First-principles data

Within PBE, trigonal TiSi2TaC4 (space group #156) is found to have a volume of the conventional unit cell of 97.72 Å³ and a number of formula units Z of 1.
monoclinic Sr2Mg3Ga2 intermetallic (space group #12) was studied in r²SCAN, where its unit-cell volume (14 atoms) equals 383.5 Å³ and its volume per atom equals 27.39 Å³.
Within PBEsol, monoclinic KHgBO3 (space group #11) is found to have a conventional cell volume (12 atoms) of 187.1 Å³.
tetragonal Mg3Au4Al intermetallic (space group #123) was studied in PET-OMat-S (machine-learned potential), where its cell volume (Z = 1) equals 141.2 Å³.